{"compound": "Sn2HgSe2Te", "space_group": "No. 156", "method": "PET-OMAD-S (machine-learned potential)", "cell volume V [Å³]": 158.2, "number of formula units Z": 1, "volume per atom [Å³]": 26.37}
{"compound": "GaHg2CuTeS3", "space_group": "No. 8", "method": "PBEsol", "volume of the unit cell (Z = 2) [Å³]": 377.2}
{"compound": "NiNbSi", "space_group": "No. 129", "method": "SCAN", "unit cell volume [Å³]": 80.57, "number of formula units Z": 2}
{"compound": "Cu2Au", "space_group": "No. 71", "method": "PBEsol", "unit cell volume (Z = 2) [Å³]": 79.90}
{"compound": "mercury(II) selenide", "space_group": "No. 5", "method": "LDA", "cell volume [Å³]": 290.5, "number of formula units Z": 6}
{"compound": "Cd2ZnSeTe2", "space_group": "I-4m2", "method": "PET-MAD-S 1.6 (machine-learned potential)", "unit cell volume (12 atoms) [Å³]": 369.6}
{"compound": "Sn2Al4FeSc2", "space_group": "No. 139", "method": "TM", "volume of the unit cell (Z = 2) [Å³]": 333.2}
{"compound": "Tl4RhLaSi2", "space_group": "No. 123", "method": "PET-MAD-S 1.6 (machine-learned potential)", "remark": "doubtful: it relaxed to a cell whose proportions differ from the given one's by over 8%", "unit cell volume (8 atoms) [Å³]": 191.0}